Formula & Symmetry & Method & Volume [Å³ per atom] \\
\hline
Sr$_8$Rh$_3$RuO$_{16}$ & I-4, tetragonal & r²SCAN & 13.7 \\